Calculated properties

## zinc tin oxide ZnSnO₃ [C2/m, no. 12]
LDA results
cell volume (Z = 4): 249.1 Å³

## Na₂CuAsO₄ [P1, no. 1]
MACE-MPA-0 (machine-learned potential) results
remark: doubtful
cell volume (8 atoms): 113.3 Å³

## HfZrNb2N4 [Pmm2]
PET-MAD-S 1.6 (machine-learned potential) results
cell volume: 89.53 Å³
number of formula units Z: 1
volume per atom: 11.19 Å³

## barium strontium tantalum oxide Ba₂Sr₃Ta₄O₁₅ [P3m1, no. 156]
PBEsol results
cell volume (Z = 1): 326.5 Å³

## Li3PS4 [P-43m]
MS2 results
cell volume: 156.4 Å³
number of formula units Z: 1

## Rh-Au-Zn compound Rh₂Au₃Zn₄ [P3̄m1, no. 164]
PET-OMat-S (machine-learned potential) results
cell volume: 137.5 Å³
number of atoms in the cell: 9

## barium lanthanum titanium sulfide BaLaTi₂S₅ [P4/mmm, no. 123]
r2SCAN results
cell volume: 199.2 Å³
number of formula units Z: 1

## strontium calcium gold silicide SrCaAu₂Si₂ [P3̄m1, no. 164]
PET-OMat-S (machine-learned potential) results
cell volume: 141.5 Å³
number of formula units Z: 1